With PBE+U, we obtain for SrMnOF4 in Fdd2, orthorhombic a volume of the unit cell of 1531 Å³ and a number of atoms in the cell of 112.
With GGA-PBEsol, we obtain for Ag2ZnSnS4 in I-4 a volume of the unit cell (16 atoms) of 356.4 Å³.
Calculations on SnC3 in P-4m2 with BLYP yield a volume of the unit cell (Z = 1) of 44.73 Å³.
Calculations on NiSb2 in Pnnm with LDA yield a volume of the unit cell of 121.9 Å³ and a number of atoms in the cell of 6.
Calculations on GaN in P4_2/mnm, tetragonal with r²SCAN yield a volume of the unit cell of 95.68 Å³ and a number of atoms in the cell of 8.
Calculations on NbGaGe in P3_212, trigonal with r2SCAN+rVV10 yield a volume of the unit cell of 145.7 Å³, a number of formula units Z of 3 and a volume per atom of 16.19 Å³.
With GGA-PBEsol, we obtain for CaPbCu2As2F2 in Imma a volume of the unit cell (32 atoms) of 546.5 Å³ and a volume per atom of 17.08 Å³.
With r²SCAN, we obtain for Ag2PdF3Br in Amm2 a volume of the unit cell (14 atoms) of 250.6 Å³ and a volume per atom of 17.90 Å³.
With r²SCAN, we obtain for InZrCl4F in C2/m, monoclinic a volume of the unit cell of 372.1 Å³ and a number of atoms in the cell of 14.
With PET-OMat-S (machine-learned potential), we obtain for AuSn2Bi in R-3m, rhombohedral a volume of the unit cell (hexagonal axes) of 330.9 Å³, a number of atoms in the cell of 12 and a volume per atom of 27.58 Å³.
Calculations on InN in Cmc2_1, orthorhombic with GGA-PBE yield a volume of the unit cell of 128.9 Å³, a number of formula units Z of 4 and a volume per atom of 16.12 Å³.
Calculations on Ge2SbGaSe5 in P3m1, trigonal with rev-vdW-DF2 yield a volume of the unit cell (Z = 1) of 211.5 Å³ and a volume per atom of 23.50 Å³.
Calculations on Ba3Nb2HfO9 in P-3m1, trigonal with SevenNet-0 (machine-learned potential) yield a volume of the unit cell of 217.6 Å³, a number of formula units Z of 1 and a volume per atom of 14.51 Å³.
With GGA-PBEsol, we obtain for PdPtSe4 in P2_1/c, monoclinic a volume of the unit cell of 231.2 Å³ and a number of atoms in the cell of 12.
With r²SCAN, we obtain for CaSnO3 in Pnma a volume of the unit cell (20 atoms) of 247.4 Å³.
With LDA, we obtain for MgZnGa2Al2O8 in Imm2, orthorhombic a volume of the unit cell (28 atoms) of 272.9 Å³ and a volume per atom of 9.746 Å³.